Ga2 O5 Zn2 (space group Imm2, No. 44) | r²SCAN | magnetic moment per formula unit 0.00 μB
N1 Tl1 Y3 (space group Pm-3m, No. 221) | GGA-PBE | magnetic moment per formula unit 0.00 μB